Calculated properties

Within PET-OMAD-S (machine-learned potential), V2SiGe (space group Pmmm) is found to have a formation energy of -0.3 eV per atom.
C6 Mn22 Si1 (space group Fm-3m) was studied in DFT (r2SCAN), where its formation energy equals 0.0 eV per atom.
Within DFT-PBEsol, silver orthothiophosphate (space group I-42m) is found to have a formation energy of -0.2 eV per atom.
hafnium tungstate (space group C2/m) was studied in optB86b-vdW, where its formation energy equals -2.6 eV per atom.
Within vdW-DF3-opt2, indium selenobromide (space group P3m1) is found to have a formation energy of -0.8 eV per atom.
Hg2 S6 Sn1 Zn3 (space group P1) was studied in r2SCAN+SOC (remark: doubtful: it includes the strain energy of another functional's geometry), where its formation energy equals -0.6 eV per atom.
Within r2SCAN+U, Ge1 Ni1 O5 Pt1 (space group P-1) is found to have a formation energy of -1.3 eV per atom.
Within DFT-PBEsol, Ba1 Cd1 Te2 (space group I-4m2) is found to have a formation energy of -1.0 eV per atom.